Computed values

With r²SCAN, we obtain for Sn9Sb6OSe2 [P31m] a magnetic moment of 0.00 μB per formula unit.
Calculations on RbAgZnTe2 [P21/c] with r²SCAN+rVV10 yield a total magnetic moment of 0.00 μB per formula unit.
Calculations on tetragonal Ag1 Al1 Se4 Zn2 [No. 121] with HSE yield a total magnetic moment of 0.00 μB per formula unit.
With r²SCAN+U, we obtain for Sr4Mn3Ge3O15 [P63/m] a magnetic moment of 11.0 μB per formula unit.
With r²SCAN, we obtain for rhombohedral Ag3 Bi2 K3 [No. 166] a net moment of 0.00 μB/formula unit.
With r²SCAN, we obtain for alpha-SrSiO3 [C2/c] a magnetic moment per formula unit of 0.00 μB.
With PBE0, we obtain for Heusler Ni₂HfAl [No. 225] a magnetic moment of 0.00 μB per formula unit.
Calculations on orthorhombic Ba1 Mn1 N3 [No. 63] with r²SCAN yield a magnetic moment per formula unit of 0.00 μB.
Calculations on 4H-tin(IV) sulfide with HSE06+D3 yield a total magnetic moment per formula unit of 0.00 Bohr magnetons.
With r²SCAN, we obtain for Cs2NbF6 [C2/m] a net moment per formula unit of 1.00 μB.
Calculations on behierite (tantalum borate) with PBE0 yield a total spin moment of 0.00 μB/formula unit.
Calculations on hexagonal Pd3 V1 [No. 194] with OFR2 yield a total magnetic moment of 0.00 μB/formula unit.
With r²SCAN, we obtain for orthorhombic Fe2 Pd2 Pt1 Rh1 [No. 26] a total magnetic moment of 8.78 μB per formula unit.
With r²SCAN, we obtain for PdAs2 [C2/c] a total magnetic moment of 0.00 μB per formula unit.
With GGA-PBE, we obtain for orthorhombic Bi2 Cs3 Sn1 Tl3 [No. 31] a net moment per formula unit of 0.00 μB.
With GGA-PBE, we obtain for tetragonal Hf1 O6 Pb2 Ru1 [No. 123] (remark: doubtful; another spin order may be lower) a total spin moment of 1.96 μB/formula unit.